Computed values

trigonal ordered GeS0.5SeTe0.5 in P3m1; SCAN+rVV10; calculated band gap 0.00 eV
Rb2NpO2Cl4 in C2/m; r²SCAN+U; electrons per atom (filled shells, Rb 4p) 6.0; band centre from the valence band top (filled shells, Rb 4p) -8.53 eV; electrons per atom (filled shells, Np 6d) 1.8; band centre from the valence band top (filled shells, Np 6d) -2.76 eV; electrons per atom (filled shells, Np 5f) 3.8; band centre from the valence band top (filled shells, Np 5f) -1.34 eV
Mn3Ge in Pmmn; r2SCAN; density 7.23 g/cm³
amorphous Si53N26H13O8 at 2.185 g/cm³; r²SCAN+rVV10 (remark: a learned potential made the glass); Young's modulus 98.134 GPa; mean coordination 3.484; mean bond length 1.970 Å; formation energy -0.678 eV/atom; pressure -1.635 GPa
triclinic CaGe2O5, O vacancy defect (Vac_O), Wyckoff position 2i (0.07, 0.93, 0.25); r²SCAN with HSE06 band edges (remark: further charges may be stable); transition level above valence band (+2/0) 2.89 eV; transition level below conduction band (+2/0) 1.73 eV; transition level above valence band (0/-1) 4.17 eV; transition level below conduction band (0/-1) 0.45 eV; transition level above valence band (-1/-2) 4.24 eV; transition level below conduction band (-1/-2) 0.38 eV
Bi5Fe2O12 in P1; r²SCANh; net moment 0.05 μB/atom
Dion–Jacobson layered perovskite rubidium calcium niobate; HSE06; electronic permittivity 3.92; refractive index 1.98; birefringence 0.110; reflectance below the gap 0.108; electronic polarisability 27.1 Å³ per formula unit
I4/mmm BaO2(001) on Pnma NaMgF3(010); r²SCAN+rVV10 with HSE06 band edges; valence offset (film less substrate) 3.61 eV; conduction offset (film less substrate) -2.15 eV
C18H18CoN4O6 in P-1; r²SCAN+rVV10; mean electron mass 4.40 m_e
trigonal MoAgTeO6 in P-31c; r2SCAN; distance to the next valence band of its spin 0.00 eV
hexagonal TiZrCS in P-6m2; r2SCAN; bulk modulus 178 GPa
rhombohedral Al3RbCs2F12 in R-3m; r2SCAN; volume 15.3 Å³/atom
La3Ag5Zn6 in Immm; r2SCAN; reflectance (450 nm) 60 %; reflectance (550 nm) 65 %; reflectance (633 nm) 68 %; reflectance (650 nm) 67 %
tetragonal HfBa2Si2O8 in P4bm; r2SCAN; density 5.37 g/cm³; energy above competing phases 29 meV/atom; cohesive energy 6.61 eV/atom
tetragonal ScBa2HO3 in I4mm; r2SCAN; quadrupole coupling size (H) 0.0094 MHz; highest NQR line (H) 0.007 MHz
tetragonal Mn2Rb3I2Br5 in I4/mmm; r²SCAN+U+rVV10; mean electron mass 0.45 m_e